Calculated properties

DFT-r2SCAN gives SrCaAg2P2 in P-3m1 a cell volume V of 132.2 Å³, a number of formula units Z of 1 and a volume per atom of 22.03 Å³.
PET-MAD-S 1.6 (machine-learned potential) gives MgZn4Se2Te3 in I-4m2 a cell volume V of 537.9 Å³, a number of formula units Z of 2 and a volume per atom of 26.89 Å³.
DFT-r2SCAN predicts that Na₂Pd₃H₉ in P-3m1 has a cell volume V (14 atoms) of 129.4 Å³ and a volume per atom of 9.240 Å³.
optB86b-vdW predicts that HgAs in P-3m1 has a cell volume V of 110.1 Å³ and a number of formula units Z of 2.
rev-vdW-DF2 gives Zr2TiVS8 in P-3m1 a cell volume V of 241.7 Å³ and a number of atoms in the cell of 12.
PET-OMAD-S (machine-learned potential) gives Ge₆SiC in R3m a cell volume V (hexagonal axes, 24 atoms) of 467.8 Å³.
MS1 gives NaCuGaBO₄ in I-4 a cell volume V of 162.3 Å³ and a number of atoms in the cell of 16.
r²SCAN+rVV10 predicts that Rb₃Tm₂SbTe₆ in C2/m has a cell volume V of 869.3 Å³, a number of formula units Z of 2 and a volume per atom of 36.22 Å³.